Calculated properties

At the r²SCAN level, scandium tin fluoride (ScSnF7) (P2_1) (remark: signs depend on the cell's orientation) shows an ionic contribution to the Pockels coefficient r12 of -0.56 pm/V, an ionic contribution to the Pockels coefficient r22 of -0.53 pm/V, an ionic contribution to the Pockels coefficient r32 of -0.42 pm/V, an ionic contribution to the Pockels coefficient r61 of 0.14 pm/V, an ionic contribution to the Pockels coefficient r52 of 0.11 pm/V and an ionic contribution to the Pockels coefficient r43 of 0.11 pm/V.